We ran r²SCAN on La2Ni4Ga3Sn in P-4m2 and found that its states at the Fermi level per eV per atom of its element (Sn 5p) is 0.35.

When NaZn4As3 in R-3m is calculated with r²SCAN, the gap slope with pressure is -20.2 meV/GPa, the calculated gap slope with log volume is 0.94 eV, the calculated least direct gap slope with log volume is -0.21 eV and the hydrostatic bulk modulus is 46.3 GPa.